Calculated properties

When hexagonal PdCu3 in P63/mmc is calculated with r2SCAN+rVV10, the volume of the conventional unit cell is 98.30 Å³ and the number of formula units Z is 2.

When tetragonal CdP2 in I4122 is calculated with PET-OMAD-S (machine-learned potential), the unit cell volume is 261.3 Å³ and the number of atoms in the cell is 12.

We ran r²SCAN on tetragonal LaCoPO in P4/nmm and found that its volume of the conventional unit cell is 130.8 Å³ and its number of formula units Z is 2.

We ran GGA-PBEsol on rhombohedral Hf2AlC in R-3m and found that its unit cell volume (hexagonal axes, Z = 3) is 195.2 Å³.

We ran r2SCAN+rVV10 on monoclinic Mg2NbN3 in C2/c and found that its conventional cell volume (24 atoms) is 292.6 Å³ and its volume per atom is 12.19 Å³.

When La2YNi9 in R-3m is calculated with r²SCAN, the cell volume (hexagonal axes, 36 atoms) is 528.7 Å³.

When layered LiNiO2 in R-3m is calculated with MACE-MPA-0 (machine-learned potential), the unit cell volume (hexagonal axes) is 104.4 Å³ and the number of atoms in the cell is 12.

We ran rigid-ion Morse (force field) on tetragonal Zn4SnSiO8 in I-4 and found that its cell volume is 346.6 Å³, its number of atoms in the cell is 28 and its volume per atom is 12.38 Å³.

We ran MACE-MPA-0 (machine-learned potential) on Sr2TiSnO6 in I4/m and found that its unit cell volume (20 atoms) is 258.4 Å³ and its volume per atom is 12.92 Å³.

We ran LDA on cubic HfW in Fd-3m and found that its unit-cell volume (16 atoms) is 276.8 Å³.

When tetragonal ScInN2 in P-4m2 is calculated with AM05, the volume of the unit cell (4 atoms) is 60.11 Å³.

When ZrSSe in P21/m is calculated with HSE06+D3, the cell volume is 148.6 Å³ and the number of formula units Z is 2.